Simulation summary

Task: estimate the r2SCAN with spin–orbit coupling result for electrons in La2N2S (space group C2/c) (remark: The undoped crystal's own electrons and holes change the coefficient by 10 μV/K or more up to 10¹⁹ per cm³ at 900 K, and the second set's often at heavier doping and lower temperature too. Those values hang on the gap, and on giving electrons and holes the same relaxation time. r2SCAN usually makes a gap too narrow. HSE06 gives these bands a gap of 1.26 eV).
Answer: Seebeck coefficient α for a doping density of 1e+18/cm³ at 900 K -105 μV K⁻¹, Seebeck coefficient α for a doping density of 1e+19/cm³ at 900 K -487 μV K⁻¹, Seebeck coefficient α for a doping density of 1e+20/cm³ at 900 K -356 μV K⁻¹ and Seebeck coefficient α for a doping density of 1e+21/cm³ at 900 K -171 μV K⁻¹